Computed values

| crystal | space group | system | method | remark | result |
|---|---|---|---|---|---|
| Al2 Cu1 Se4 | I-42m | (101) surface, 19.1 Å thick film | r²SCAN+SOC | doubtful: it includes the strain energy of another functional's geometry | specific surface energy 0.63 J/m^2 |
| Y6AgGa5 | Cmmm | - | r²SCAN | - | Y 4d projected DOS at the Fermi level (states/eV per Y atom) 0.63; Ag 4d projected DOS at the Fermi level (states/eV per Ag atom) 0.080; Ga 4s projected DOS at the Fermi level (states/eV per Ga atom) 0.030; Ga 4p projected DOS at the Fermi level (states/eV per Ga atom) 0.22 |